Calculated properties

Formula, Symmetry, Case, Functional, Result, expt.
Bi3In2Na3, "Cmcm, no. 63", -, r2SCAN+rVV10, mass per unit volume 6.16 g/cm3; cohesive energy of the solid 2.35 eV/atom; D(EF) 0.08 per eV per atom, -
MnLa3N5, "I4/mcm, no. 140", -, PBE, mass per unit volume 6.78 g/cm3; ΔE vs. competing phases -71 meV/atom; cohesive energy of the solid 5.83 eV/atom; D(EF) 0.44 per eV per atom, -
Ba2CuSi, P63/mmc, -, r²SCAN, mass per unit volume 4.08 g/cm3; ΔE vs. competing phases 17 meV/atom; cohesive energy of the solid 3.48 eV/atom; D(EF) 0.62 per eV per atom, -
ScLiSiO4, "Cmcm, no. 63", -, r²SCAN, mass per unit volume 3.28 g/cm3; ΔE vs. competing phases 31 meV/atom; cohesive energy of the solid 6.29 eV/atom, -
BiMgNa, "Cmc21, no. 36", -, r2SCAN+rVV10, mass per unit volume 5.16 g/cm3; ΔE vs. competing phases 40 meV/atom; cohesive energy of the solid 2.31 eV/atom, -
CrMn2Cs2Se4, "Ibam, no. 72", -, r²SCAN, mass per unit volume 4.60 g/cm3; ΔE vs. competing phases 37 meV/atom; cohesive energy of the solid 3.50 eV/atom, -
LuCsO2, "R-3m, no. 166", -, r2SCAN+rVV10, mass per unit volume 8.10 g/cm3; ΔE vs. competing phases -13 meV/atom; cohesive energy of the solid 5.71 eV/atom, LuCsO2 (phase not stated): density = 7.8 g/cm³
Be7Co2Si2, "R3m, no. 160", -, PBE, mass per unit volume 4.05 g/cm3; ΔE vs. competing phases 33 meV/atom; cohesive energy of the solid 4.31 eV/atom, -
RbGaF4, I41/a, -, r²SCAN, mass per unit volume 3.66 g/cm3; cohesive energy of the solid 4.14 eV/atom, -
Al2RuTc, "P4/nmm, no. 129", -, PBEsol, mass per unit volume 7.72 g/cm3; D(EF) 0.36 per eV per atom, -
La5AcIn2, P4/mmm, -, PBEsol, mass per unit volume 7.58 g/cm3; D(EF) 1.50 per eV per atom, -
CsCl·3H2O, "P-6, no. 174", -, r²SCAN, mass per unit volume 1.88 g/cm3; ΔE vs. competing phases 69 meV/atom; cohesive energy of the solid 3.42 eV/atom, -
Ti4Ca3F22, "P2, no. 3", -, r2SCAN+U, mass per unit volume 2.54 g/cm3; ΔE vs. competing phases 9 meV/atom, -
ZrCu3NaS4, "P-43m, no. 215", -, r2SCAN+rVV10, mass per unit volume 3.85 g/cm3; ΔE vs. competing phases 138 meV/atom; cohesive energy of the solid 4.42 eV/atom, -
Tl3NbTe4, I-43m, -, r2SCAN+rVV10, mass per unit volume 7.13 g/cm3; ΔE vs. competing phases 36 meV/atom; cohesive energy of the solid 3.36 eV/atom, -
Tl3TaPo4, "I-43m, no. 217", -, r2SCAN+rVV10, mass per unit volume 9.11 g/cm3; ΔE vs. competing phases 41 meV/atom; cohesive energy of the solid 3.30 eV/atom, -
InMg2CuSe4, "Pmn21, no. 31", -, r²SCAN, mass per unit volume 4.42 g/cm3; ΔE vs. competing phases 21 meV/atom; cohesive energy of the solid 3.47 eV/atom, -
Ca2H2P2O8, "C2, no. 5", -, r²SCAN, mass per unit volume 3.01 g/cm3; ΔE vs. competing phases 43 meV/atom; cohesive energy of the solid 5.29 eV/atom, "Ca2H2P2O8 (monetite, P-1): density = 2.929 g/cm³ (specific gravity)"
Hf6PbSn, Pm-3, -, PBEsol, mass per unit volume 13.63 g/cm3; D(EF) 1.32 per eV per atom, -
Nb3Na2RbO9, "P3c1, no. 158", -, r2SCAN+rVV10, mass per unit volume 4.88 g/cm3; ΔE vs. competing phases 25 meV/atom; cohesive energy of the solid 6.02 eV/atom, -
Fe4ZnMgO8, "R3m, no. 160", -, r2SCAN+U, mass per unit volume 4.92 g/cm3; ΔE vs. competing phases 4 meV/atom, -
WN (tungsten mononitride), "R-3m, no. 166", -, PBE, mass per unit volume 10.33 g/cm3; ΔE vs. competing phases 337 meV/atom; cohesive energy of the solid 6.87 eV/atom; D(EF) 0.60 per eV per atom, "WN (phase not stated): density = 15940 kg/m³, or 15.94 g/cm³"
LaPO4 (lanthanum phosphate), "I41/a, no. 88", -, r²SCAN, mass per unit volume 5.23 g/cm3; ΔE vs. competing phases 59 meV/atom; cohesive energy of the solid 6.35 eV/atom, "LaPO4 (monazite, P21/c): density = 5.08 g/cm³ (calculated from cell)"
Co3Mo2WP3, "Amm2, no. 38", -, r²SCAN, mass per unit volume 9.95 g/cm3; ΔE vs. competing phases 5 meV/atom; cohesive energy of the solid 5.33 eV/atom; D(EF) 0.52 per eV per atom, -
MnCrO4H2, "P1, no. 1", -, r2SCAN+U, mass per unit volume 4.47 g/cm3, -
orthorhombic-II zirconia, -, -, r2SCAN+rVV10, mass per unit volume 6.80 g/cm3; ΔE vs. competing phases 64 meV/atom; cohesive energy of the solid 7.63 eV/atom, "ZrO2 (baddeleyite, P21/c): density = 5.85 g/cm³; ZrO2 (monoclinic, P21/c): cohesive energy = 7.562 eV per atom (0 K)"
AlKSiS4, "I222, no. 23", -, r2SCAN+rVV10, mass per unit volume 2.10 g/cm3; cohesive energy of the solid 4.36 eV/atom, -
LuAlF6, Fm-3m, -, r²SCAN, mass per unit volume 4.32 g/cm3; ΔE vs. competing phases 31 meV/atom; cohesive energy of the solid 5.75 eV/atom, -
SnRh2Sr2, "Fdd2, no. 43", -, r²SCAN, mass per unit volume 6.62 g/cm3; ΔE vs. competing phases 39 meV/atom; cohesive energy of the solid 4.08 eV/atom; D(EF) 0.62 per eV per atom, -
WTaC2, "P63/mmc, no. 194", -, r²SCAN, mass per unit volume 14.69 g/cm3; cohesive energy of the solid 7.99 eV/atom; D(EF) 0.32 per eV per atom, -
FeAsSe, P21/c, -, r²SCAN, mass per unit volume 7.40 g/cm3; cohesive energy of the solid 3.56 eV/atom, "density = 7.24 g/cm³ (arsenopyrite type, 298 K, X-ray density)"
Be3NiFe, "Cmcm, no. 63", non-spin-polarized, r²SCAN, mass per unit volume 5.54 g/cm3; cohesive energy of the solid 4.27 eV/atom; D(EF) 0.454 per eV per atom, -